With r2SCAN meta-GGA, we obtain for Pd₅MgP₂ [#71] a mean Bader atomic volume of magnesium of 6.6 Å3, a mean Bader atomic volume of palladium of 18.6 Å3 and a mean Bader atomic volume of phosphorus of 13.4 Å3.

With r2SCAN+U, we obtain for MnK₄O₄ [#2] a hull distance of 0.0 meV per atom and a ρ of 2.80 g/cm³.

With r2SCAN meta-GGA, we obtain for SnPdCoTi [#216] an optical dielectric constant (real part, 633 nm) of 5.6 and an ε″(633 nm) of 16.

Calculations on SrAu5Sb2 [Immm] with r2SCAN meta-GGA yield a PDOS(E_F) of strontium 4d orbitals per eV per atom of Sr of 0.26, a PDOS(E_F) of gold 5d orbitals per eV per atom of Au of 0.096, a PDOS(E_F) of antimony 5s orbitals per eV per atom of Sb of 0.055 and a PDOS(E_F) of antimony 5p orbitals per eV per atom of Sb of 0.51.